First-principles data

AuPtRuV (Pmmm), +3% equibiaxial strain in (100)
functional: r²SCAN
remark: doubtful
longest V bond length in the first coordination shell: 2.883 Å
(100) out-of-plane strain: -3.383 %